| crystal | symmetry | method | result |
|---|---|---|---|
| AuIn₂AsTe₂ | No. 121 | DFT (r2SCAN) | unit-cell volume (48 atoms) 1567 Å³ |
| δ′-LiAl₃ | - | hybrid DFT (HSE06) | unit-cell volume 64.80 Å³; number of atoms in the cell 4 |
| CsGaTe₂ | No. 15 | PET-MAD-S 1.6 (machine-learned potential) | unit-cell volume 2556 Å³; number of atoms in the cell 64 |
| spinel ZnAl₂S₄ | - | DFT (r2SCAN) | unit-cell volume 1005 Å³; number of atoms in the cell 56 |
| Ba₂MgF₆ | No. 139 | PET-MAD-S 1.6 (machine-learned potential) | unit-cell volume 265.3 Å³; number of formula units Z 2; volume per atom 14.74 Å³ |
| Nb₃MoAl₂C₂ | No. 156 | DFT (r2SCAN) | unit-cell volume 113.8 Å³; number of formula units Z 1 |
| Ti₂TaNbN₄ | No. 139 | DFT (r2SCAN) | unit-cell volume 162.1 Å³; number of formula units Z 2; volume per atom 10.13 Å³ |
| BaCuBiAs | No. 139 | DFT (r2SCAN) | unit-cell volume (Z = 4) 444.5 Å³ |
| Mg4NbSbAs6 | Cm | DFT (PBEsol) | unit-cell volume 642.9 Å³; number of formula units Z 2 |
| TiNi₂In | No. 123 | DFT-LDA | unit-cell volume (4 atoms) 54.69 Å³ |
| cubic BaSnO₃ | - | DFT (PBEsol) | unit-cell volume (5 atoms) 70.19 Å³ |
| W3Se5S | Cmc21 | HSE06+D3 | unit-cell volume 669.2 Å³; number of formula units Z 4 |